La₂Bi (No. 139) | HSEsol | computed band gap: 0.00 eV
MgBeH4 (C2221) | r2SCANh | computed band gap: 5.90 eV
Li2Mg2Ga5Al (R3m) | r²SCAN | computed band gap: 0.00 eV
Cu2Mn3Te4 (P-42m) | HSE06 | computed band gap: 1.83 eV